DFT results

Within TM, MoV [Pm-3m] is found to have a volume of the unit cell (Z = 1) of 28.69 Å³.